Computed values

Q: What does r2SCAN+rVV10 give for Bi2IrO5 (P21/c)?
A: The largest site-resolved magnetic moment is 0.31 μ_B, the μ_0M is 0.00 T, the spin polarization ratio at the Fermi energy (absolute value) is 0.00 % and the energy gain of the FM state over the most stable alternative spin configuration is -9 meV per magnetic atom.

Q: What does r2SCAN give for a neutral Li vacancy in Li8Pb3 (R-3m) (site 6c at 0 0 0.27, Li-rich)?
A: The unrelaxed defect formation energy is 1.06 eV.

Task: estimate the PBEsol result for WTaMoNi5 (Cm).
Answer: theoretical density 12.55 g cm⁻³, average nearest-neighbor distance 2.492 angstrom, a-axis lattice constant 8.410 angstrom, b-axis length 5.177 angstrom, unit-cell edge length c 6.156 angstrom and β (conventional cell) 131.9 degrees

Task: estimate the r2SCAN result for Pd6Ag5Bi (Immm).
Answer: calculated VBM–CBM gap 0.00 eV

Q: What does r2SCAN give for Zn2In2F7 (C2/m)?
A: The ħω_p is 2.16 eV, the root-mean-square Fermi velocity is 3.88 ×10⁵ m/s, the product of resistivity and mean free path is 42.0 ×10⁻¹⁶ Ω m², the minimum plasma frequency is 0.64 eV, the plasma frequency along the direction where it is highest is 3.61 eV and the best-axis ρλ is 15.0 ×10⁻¹⁶ Ω m².

Task: estimate the r2SCAN result for Ti3Ta3Pt2 (R32).
Answer: ε_1 at 633 nm -7.2 and imaginary relative permittivity (2nk) at 633 nm 37

Task: estimate the r2SCAN result for Zr3Nb3Ru10B4 (Amm2).
Answer: DOS(E_F) 0.23 per eV per atom

Q: What does r2SCAN give for Nb6MoPd (Cmmm) (at a pressure of 12 GPa)?
A: The density of states N(E) averaged over approximately E_F ± 0.2 eV is 0.712 states/eV per atom.

Task: estimate the r2SCAN+rVV10 with HSE06 band edges result for P63mc CdBr2(0001) [4H polytype] on P63mc CdS(10-10).
Answer: valence band offset (CdBr2 relative to CdS) -1.67 eV and conduction band offset (CdBr2 relative to CdS) 0.02 eV

Q: What does r2SCAN with HSE06's shift give for melt-quenched amorphous Ge0.25Te0.36Se0.39 (remark: a learned potential made the glass)?
A: The refractive index (1550 nm) is 3.127.

Task: estimate the r2SCAN+rVV10 result for K3SbSe4 (potassium tetraselenoantimonate) (R3c).
Answer: incompressibility 17 GPa

Q: What does r2SCAN give for a (100)-oriented surface of MgGaN (P4/nmm) (outermost layer a half layer of MgGaN, subsurface MgGaN)?
A: The displacement of surface magnesium atoms away from the middle of the slab is -0.32 angstrom, the displacement of surface gallium atoms away from the middle of the slab is 0.00 angstrom and the displacement of surface nitrogen atoms away from the middle of the slab is -0.28 angstrom.

Task: estimate the r2SCAN with HSE06 band edges result for Ru vacancy in Heusler Ru2TiSn (Fm-3m) (in the growth that favours it most) (remark: further charges may be stable).
Answer: E_form (E_F at midgap) -0.66 eV

Task: estimate the r2SCAN result for Ta4NbW4 (I4/mmm).
Answer: incompressibility 245 GPa

Q: What does r2SCAN+U give for NiIn2GeO6 (R3) (at 600 K)?
A: The median mean free path of heat-carrying phonons is 37 nm, the median heat-carrier speed is 3.3 km s⁻¹ and the median relaxation time of heat-carrying phonons is 8.8 ps.

Q: What does r2SCAN give for Sc3Ru2Zn (P-3m1)?
A: The ħω_p is 3.48 eV, the root-mean-square Fermi velocity is 4.45 ×10⁵ m/s, the product of resistivity and mean free path is 18.8 ×10⁻¹⁶ Ω m², the minimum plasma frequency is 3.00 eV, the plasma frequency along the direction where it is highest is 3.69 eV and the best-axis ρλ is 16.7 ×10⁻¹⁶ Ω m².

Q: What does r2SCAN+rVV10 with HSE06 band edges give for a Mg interstitial in Mg3TeSe2 (Cc) (remark: further charges may be stable)?
A: The E_ZPL (hole capture, initial charge +1) is 2.70 eV and the mean energy of the phonons coupled to hole capture by a centre of charge +1 is 27 meV.

Task: estimate the r2SCAN result for ZnH4C4O4 (zinc succinate) (C2/c).
Answer: ε(0) 3.9

Q: What does r2SCAN give for Ti6Co7 (R-3m)?
A: The net magnetic moment μ is 0.45 μB/atom.

Task: estimate the rSCAN result for Al2NP (R3m) (-4.5% biaxial (0001) strain at constant perpendicular cell length).
Answer: calculated VBM–CBM gap 0.00 eV

Q: What does PBEsol give for ScRuC2 (P4/nmm) (using the ScFeC2 cell parameters)?
A: The density of states N(E) averaged over approximately E_F ± 0.2 eV is 0.468 states/eV per atom, the modulus of rigidity (Hill average) is 97.44 GPa, the aggregate Young's modulus Y (VRH) is 268.9 GPa, the elastic stiffness constant C11 is 497.6 GPa, the elastic stiffness constant C12 is 386.4 GPa and the elastic stiffness constant C13 is 241.2 GPa.

Task: estimate the PBEsol result for MgSn2HgSe4 (P2/m).
Answer: volume per atom 24.1 A^3/atom

Task: estimate the r2SCAN result for the (10-11) surface of K4PtHf4O12 (P-3m1) (remark: may be polar).
Answer: surface energy σ 1.17 J/m^2

Q: What does r2SCAN+SOC give for MgAg5Bi2Se8 (I-4m2) (well-separated dopants)?
A: The density of states N(E) averaged over approximately E_F ± 0.4 eV is 0.498 states/eV per atom.

Q: What does r2SCAN give for CaTiVIr2 (I-4m2)?
A: The electric field gradient (EFG) V_zz at calcium nuclei is 1.72 ×10²¹ V/m², the asymmetry parameter of the electric field gradient at Ca is 0.00, the magnitude of the Ca quadrupole coupling constant is 1.70 MHz, the frequency of the uppermost Ca NQR line is 0.364 MHz, the electric field gradient (EFG) V_zz at titanium nuclei is 4.88 ×10²¹ V/m² and the asymmetry parameter of the electric field gradient at Ti is 0.00.

Q: What does r2SCAN give for YSc2Ag (Pnma)?
A: The first-neighbor distance r(Sc–Ag) is 2.79 angstrom and the first-neighbor distance r(Y–Ag) is 2.93 angstrom.

Task: estimate the PBEsol result for Li2InAlSeS3 (P1) (-0.8% biaxial strain parallel to (001)).
Answer: calculated lowest direct bandgap 2.636 eV

Task: estimate the HSE06 result for Mg2CdZn2O5 (Imm2).
Answer: a-axis lattice constant 3.297 angstrom, b-axis length 3.301 angstrom and unit-cell edge length c 23.27 angstrom

Task: estimate the r2SCAN result for YNiIn2 (Cmcm).
Answer: worst-axis resistivity scaling figure of merit ρ_0 × λ 30.2 ×10⁻¹⁶ Ω m²

Task: estimate the r2SCAN result for a (001)-oriented surface of MgMo2O7 (magnesium dimolybdate) (P21/c) (outermost layer O, subsurface O and MgO2).
Answer: surface energy σ 0.21 J/m^2

Q: What does r2SCAN give for the diamond(111)/Ga interface?
A: The γ_int is 3.33 J/m^2.

Q: What does HSE06 give for Sn(SO4)2 (stannic sulfate) (P-3)?
A: The calculated minimum direct energy gap is 5.60 eV and the calculated band gap including spin-orbit coupling is 5.41 eV.